DFT results

DFT-r2SCAN run on Mo2Ni6Ir in Fmmm finished: states at the Fermi level per eV per atom of its element (Mo 4d) = 1.02, states at the Fermi level per eV per atom of its element (Ni 3d) = 0.85, states at the Fermi level per eV per atom of its element (Ir 5d) = 0.76
DFT-r2SCAN run on tetragonal Sc-Hf-Ga compound ScHfGa2 in P4/mmm finished: states at the Fermi level per eV per atom of its element (Sc 3d) = 0.98, states at the Fermi level per eV per atom of its element (Hf 5d) = 0.86, states at the Fermi level per eV per atom of its element (Ga 4s) = 0.037, states at the Fermi level per eV per atom of its element (Ga 4p) = 0.24
DFT-r2SCAN run on orthorhombic lanthanum copper phosphide LaCu5P3 in Cmcm finished: states at the Fermi level per eV per atom of its element (La 5d) = 0.20, states at the Fermi level per eV per atom of its element (La 4f) = 0.11, states at the Fermi level per eV per atom of its element (Cu 3d) = 0.13, states at the Fermi level per eV per atom of its element (P 3p) = 0.36
DFT-r2SCAN run on orthorhombic Mg-Pt-Al compound MgPtAl3 in Pnma finished: states at the Fermi level per eV per atom of its element (Pt 5d) = 0.14, states at the Fermi level per eV per atom of its element (Al 3p) = 0.24
DFT-r2SCAN run on tetragonal Cr-Ru compound Cr3Ru in P4/mmm finished: states at the Fermi level per eV per atom of its element (Cr 3d) = 0.69, states at the Fermi level per eV per atom of its element (Ru 4d) = 1.27
DFT-r2SCAN run on RhO2 in Pa-3 finished: states at the Fermi level per eV per atom of its element (Rh 4d) = 0.48, states at the Fermi level per eV per atom of its element (O 2p) = 0.25
DFT-r2SCAN run on tetragonal Zr-Rh-Au compound Zr2Rh2Au in P4/mbm finished: states at the Fermi level per eV per atom of its element (Zr 4d) = 0.91, states at the Fermi level per eV per atom of its element (Rh 4d) = 0.35, states at the Fermi level per eV per atom of its element (Au 5d) = 0.066
DFT-r2SCAN run on monoclinic strontium zinc germanide Sr3Zn2Ge4 in C2/m finished: states at the Fermi level per eV per atom of its element (Sr 4d) = 0.26, states at the Fermi level per eV per atom of its element (Zn 3d) = 0.004, states at the Fermi level per eV per atom of its element (Ge 4s) = 0.029, states at the Fermi level per eV per atom of its element (Ge 4p) = 0.15
DFT-r2SCAN run on tetragonal W-Pt-Zn compound WPt3Zn2 in P4/mmm finished: states at the Fermi level per eV per atom of its element (W 5d) = 0.93, states at the Fermi level per eV per atom of its element (Pt 5d) = 0.26, states at the Fermi level per eV per atom of its element (Zn 3d) = 0.010
DFT-r2SCAN run on Ca2Pd2Ag3 in C2/m finished: states at the Fermi level per eV per atom of its element (Ca 3d) = 0.29, states at the Fermi level per eV per atom of its element (Pd 4d) = 0.15, states at the Fermi level per eV per atom of its element (Ag 4d) = 0.034
DFT-r2SCAN run on Mn4Ni2GeSi in P-4m2 finished: states at the Fermi level per eV per atom of its element (Mn 3d) = 0.45, states at the Fermi level per eV per atom of its element (Ni 3d) = 0.48, states at the Fermi level per eV per atom of its element (Ge 4s) = 0.017, states at the Fermi level per eV per atom of its element (Ge 4p) = 0.15, states at the Fermi level per eV per atom of its element (Si 3p) = 0.27
DFT-r2SCAN run on monoclinic Sc6As3SeS2 in C2/m finished: states at the Fermi level per eV per atom of its element (Sc 3d) = 0.66, states at the Fermi level per eV per atom of its element (As 4s) = 0.003, states at the Fermi level per eV per atom of its element (As 4p) = 0.067, states at the Fermi level per eV per atom of its element (Se 4p) = 0.070, states at the Fermi level per eV per atom of its element (S 3p) = 0.055
DFT-r2SCAN run on cubic Ca-Rh-Cu compound CaRhCu4 in F-43m finished: states at the Fermi level per eV per atom of its element (Ca 3d) = 0.21, states at the Fermi level per eV per atom of its element (Rh 4d) = 1.05, states at the Fermi level per eV per atom of its element (Cu 3d) = 0.078
DFT-r2SCAN run on tetragonal Fe-Rh-Pd compound FeRhPd in I4mm finished: states at the Fermi level per eV per atom of its element (Fe 3d) = 0.45, states at the Fermi level per eV per atom of its element (Rh 4d) = 0.63, states at the Fermi level per eV per atom of its element (Pd 4d) = 0.30
DFT-r2SCAN run on Rb2ZnPd3F12 in C2/m finished: states at the Fermi level per eV per atom of its element (Zn 3d) = 0.008, states at the Fermi level per eV per atom of its element (Pd 4d) = 0.19, states at the Fermi level per eV per atom of its element (F 2p) = 0.032
DFT-r2SCAN run on orthorhombic W-Mo compound WMo2 in Cmcm finished: states at the Fermi level per eV per atom of its element (W 5d) = 0.42, states at the Fermi level per eV per atom of its element (Mo 4d) = 0.48
DFT-r2SCAN run on monoclinic Ce-Ni-Al compound Ce4Ni6Al23 in C2/m finished: states at the Fermi level per eV per atom of its element (Ce 5d) = 0.36, states at the Fermi level per eV per atom of its element (Ce 4f) = 1.65, states at the Fermi level per eV per atom of its element (Ni 3d) = 0.19, states at the Fermi level per eV per atom of its element (Al 3p) = 0.16
DFT-r2SCAN run on cubic vanadium cobalt boride V2Co21B6 in Fm-3m finished: states at the Fermi level per eV per atom of its element (V 3d) = 0.66, states at the Fermi level per eV per atom of its element (Co 3d) = 0.76, states at the Fermi level per eV per atom of its element (B 2p) = 0.18
DFT-r2SCAN run on tetragonal Cr-Fe-Pd compound CrFePd6 in P4/mmm finished: states at the Fermi level per eV per atom of its element (Cr 3d) = 1.41, states at the Fermi level per eV per atom of its element (Fe 3d) = 0.71, states at the Fermi level per eV per atom of its element (Pd 4d) = 0.75
DFT-r2SCAN run on hexagonal Hf-Nb-Zn compound Hf2NbZn6 in P6/mmm finished: states at the Fermi level per eV per atom of its element (Hf 5d) = 1.49, states at the Fermi level per eV per atom of its element (Nb 4d) = 1.17, states at the Fermi level per eV per atom of its element (Zn 3d) = 0.023
DFT-r2SCAN run on V4SiC2P in P-6m2 finished: states at the Fermi level per eV per atom of its element (V 3d) = 0.93, states at the Fermi level per eV per atom of its element (Si 3p) = 0.26, states at the Fermi level per eV per atom of its element (C 2p) = 0.092, states at the Fermi level per eV per atom of its element (P 3p) = 0.13
DFT-r2SCAN run on Ca2MnB10 in Pbam finished: states at the Fermi level per eV per atom of its element (Ca 3d) = 0.028, states at the Fermi level per eV per atom of its element (Mn 3d) = 0.13, states at the Fermi level per eV per atom of its element (B 2p) = 0.040
DFT-r2SCAN run on tetragonal Ba-Ag-Zn-Sn compound Ba2Ag3Zn4Sn in P-4m2 finished: states at the Fermi level per eV per atom of its element (Ba 5d) = 0.91, states at the Fermi level per eV per atom of its element (Ag 4d) = 0.033, states at the Fermi level per eV per atom of its element (Zn 3d) = 0.006, states at the Fermi level per eV per atom of its element (Sn 5s) = 0.039, states at the Fermi level per eV per atom of its element (Sn 5p) = 0.39
DFT-r2SCAN run on La2HfZrPt2 in Ibam finished: states at the Fermi level per eV per atom of its element (La 5d) = 0.82, states at the Fermi level per eV per atom of its element (La 4f) = 0.093, states at the Fermi level per eV per atom of its element (Hf 5d) = 0.75, states at the Fermi level per eV per atom of its element (Zr 4d) = 0.74, states at the Fermi level per eV per atom of its element (Pt 5d) = 0.13